We ran r2SCAN on Sc2Mg3Co2 (Cmmm) and found that its fractional change in magnetic moment per fractional change in volume is 0.92 and its bulk modulus is 56.6 GPa.
We ran r2SCAN on ZrVW (Imma) and found that its electronic density of states at the Fermi level N(EF) is 1.17 per eV per atom.
We ran PBEsol on CrPtS2 (R-3m) and found that its vL (polycrystal) is 5.239 km/s, its S-wave velocity of the polycrystalline material is 2.857 km/s and its ΘD (elastic) is 389.9 K.
When LaIrP2 (R-3m) is calculated with HSE06, the computed bandgap is 0.00 eV.
When Ba2PtAuIn4 (Amm2) is calculated with r2SCAN, the elastic constant C44 is 17.6 GPa, the elastic constant C55 is 16.2 GPa and the elastic constant C66 is 40.7 GPa.
We ran r2SCAN on Cu3Nb2O8 (001) (P-1) (outermost layer a half-occupied layer of Cu, subsurface O) and found that its surface energy per unit area is 0.77 J/m2.
We ran r2SCAN on paracostibite CoSbS and found that its mass-specific isochoric heat capacity at 298 K is 0.314 J/(g K).
When LiAg3TiSe4 (P-43m) is calculated with r2SCAN+rVV10, the effective mass of electrons is 1.90 m₀.